First-principles data

compound & space group & system & functional & remark & result & measured \\
\hline
α-silver aluminate & - & Sm at the Ag position & r2SCAN with HSE06 band edges & further charges may be stable; 4f levels left out & double donor level (2+/+) above Ev 2.08 eV; double donor level (2+/+) below Ec 0.72 eV & - \\
RbBi₃O₄Br₂ & Amm2, No. 38 & - & r2SCAN shifted to the HSE06 gap + spin-orbit coupling & - & refractive index na at 589 nm 2.39; refractive index for 589 nm light polarised parallel to the b-axis 2.40; refractive index for 589 nm light polarised parallel to the c-axis 2.18 & - \\
BaSrPd2P2 & P-3m1 & - & r²SCAN & - & Ba 5p electron count per atom (filled states) 6.0; barycentre of the filled part of the Ba 5p band referenced to the Fermi energy -13.17 eV; Pd 4d electron count per atom (filled states) 9.4; barycentre of the filled part of the Pd 4d band referenced to the Fermi energy -2.96 eV; P 3p electron count per atom (filled states) 4.3; barycentre of the filled part of the P 3p band referenced to the Fermi energy -2.50 eV & - \\
MgZn₃S₂Te₂ & R3m, No. 160 & - & vdW-DF3-opt1 & - & mh* (harmonic average over directions) 0.276 m_e & - \\
Zr₂Fe₂GeSb & I4̄2d, No. 122 & magnetic ordering: ferromagnetic & PBEsol & - & N(E) within ~0.4 eV of EF 1.273 states/eV per atom; spin polarisation of the electronic states near the Fermi level -50.94 %; largest on-site spin moment 1.300 μ_B & - \\
PbGe₁₂Si₁₁O₄₈ & C2, No. 5 & - & HSE06 & - & computed electronic band gap Eg with SOC included 4.57 eV & - \\
BaAl₂GeS₆ & P1, No. 1 & - & r²SCAN & signs depend on the cell's orientation & piezoelectric matrix element e21 (stress-charge form) -0.14 C/m2; piezoelectric matrix element e22 (stress-charge form) 0.20 C/m2; piezoelectric matrix element e23 (stress-charge form) 0.18 C/m2; piezoelectric matrix element e24 (stress-charge form) 0.04 C/m2; piezoelectric matrix element e25 (stress-charge form) 0.21 C/m2; piezoelectric matrix element e26 (stress-charge form) 0.06 C/m2 & - \\
ordered Mg₀.₆Hg₀.₄Se & I4̄m2, No. 119 & - & r2SCAN+rVV10 & - & lowest zone-center optical phonon frequency 13 1/cm; highest Γ-point phonon frequency including LO–TO splitting 329 1/cm & - \\
InAlB₂P₄ & Pmm2, No. 25 & - & PBEsol & - & formation energy from the elements -0.1 eV per atom & - \\
LiO₂ (lithium superoxide) & Pbca, No. 61 & - & r²SCAN & - & mean Li Bader volume 3.1 Å^3; mean O Bader volume 12.8 Å^3 & - \\
Ba₄HfO₆ & R3̄c, No. 167 & holes in the valence band & r2SCAN + spin-orbit coupling & - & max. power factor/τ (T = 300 K) 4.9 ×10¹⁰ W/(m K² s); max. power factor/τ (T = 600 K) 11 ×10¹⁰ W/(m K² s); max. power factor/τ (T = 900 K) 13 ×10¹⁰ W/(m K² s) & - \\
CsRbK₂Se₂ & P4mm, No. 99 & - & r²SCAN & - & ρ_calc 3.245 g/cm3; mean nearest-neighbour distance 3.332 Å; lattice parameter along the a axis 5.226 Å; unit cell dimension c 8.517 Å; average nearest-neighbor distance at the 4-coordinate K site 3.262 Å & - \\
Ca₂MgCu & Cmcm, No. 63 & - & r²SCAN & - & Vzz(Ca) 0.87 ×10²¹ V/m²; quadrupole asymmetry parameter for calcium 0.00; size of the Ca NMR quadrupolar coupling CQ 0.862 MHz; highest ν_NQR(Ca) 0.185 MHz; Vzz(Mg) 0.37 ×10²¹ V/m²; quadrupole asymmetry parameter for magnesium 0.82 & - \\
Rb₃LiPa₂Te₆ & C2/m, No. 12 & - & r2SCAN+rVV10 & - & ⟨q_Bader⟩(Rb) 0.78 e; ⟨q_Bader⟩(Li) 0.91 e; ⟨q_Bader⟩(Pa) 1.94 e; ⟨q_Bader⟩(Te) -1.19 e & - \\
Cu (copper) & - & - & revTPSS & - & lattice parameter along the a axis 3.557 Å & a = 3.61 Å (fcc, 298 K) \\
ordered MnGa₀.₂₅Al₀.₇₅ & Pmmm, No. 47 & - & r²SCAN & - & Mn 3d PDOS at EF (states/eV/Mn atom) 0.43; Ga 4s PDOS at EF (states/eV/Ga atom) 0.006; Ga 4p PDOS at EF (states/eV/Ga atom) 0.20; Al 3p PDOS at EF (states/eV/Al atom) 0.21 & - \\